First-principles data

PET-OMAD-S (machine-learned potential) predicts that NbCrN (space group P4/nmm) has a cell volume (6 atoms) of 65.64 Å³.
PBE+D3(BJ) predicts that Al3 B5 P8 (space group P3m1) has a volume of the unit cell (16 atoms) of 246.5 Å³.
PBEsol gives Mo1 Nb4 Ta1 (space group Cmmm) a volume of the unit cell of 205.2 Å³ and a number of atoms in the cell of 12.
r²SCAN predicts that Ca1 Ge2 O5 (space group C2/c) has a unit cell volume (128 atoms) of 1403 Å³.
PBEsol gives C1 Sn7 (space group P-43m) a volume of the unit cell of 235.3 Å³ and a number of atoms in the cell of 8.
PBEsol predicts that As4 Ca3 Zn2 (space group C2/m) has a unit-cell volume of 386.7 Å³ and a number of formula units Z of 2.
SevenNet-l3i5 (machine-learned potential) gives As2 La1 Mg2 (space group P-3m1) a cell volume (5 atoms) of 123.7 Å³.
r²SCAN+D4 gives Cl2 Na1 (space group I4/mmm) a unit-cell volume of 320.8 Å³ and a number of formula units Z of 4.
HSE06 gives CuInSi4As4 (space group P1) a unit-cell volume (Z = 1) of 218.6 Å³.
HSE06 gives Mg4 Se1 Te3 (space group P-4m2) a conventional cell volume of 254.1 Å³ and a number of formula units Z of 1.
r²SCAN+rVV10 predicts that ScFe2CoC (space group P4/mmm) has a conventional cell volume (Z = 1) of 58.48 Å³.
HSE06 gives Nb1 O6 Sn1 Sr2 (space group I4/m) a unit-cell volume of 273.4 Å³ and a number of formula units Z of 2.